When antifluorite dimagnesium silicide is calculated with vdW-DF-C09, the volume of the conventional unit cell (Z = 4) is 258.5 Å³.
We ran HSE12 on In5As3S2O in Pmm2 and found that its volume of the conventional unit cell is 307.7 Å³ and its number of atoms in the cell is 11.
When β-LiAl in Fd-3m is calculated with DFT-r2SCAN, the volume of the conventional unit cell (16 atoms) is 256.8 Å³.
We ran PBEsol+D3(BJ) on Ca2MgSe3 in No. 164 and found that its volume of the conventional unit cell (6 atoms) is 137.4 Å³.
We ran WC on carborundum in No. 136 and found that its volume of the conventional unit cell is 86.62 Å³, its number of formula units Z is 4 and its volume per atom is 10.83 Å³.
We ran DFT-r2SCAN on Pb4Ho3ScO14 in No. 166 and found that its volume of the conventional unit cell (hexagonal axes, Z = 3) is 885.1 Å³.
We ran r2SCAN+U on NaMnPd2O6 in C2/m and found that its volume of the conventional unit cell (Z = 2) is 266.6 Å³.
We ran DFT-PBEsol on LiCuHgI4 in No. 16 and found that its volume of the conventional unit cell (Z = 1) is 237.7 Å³.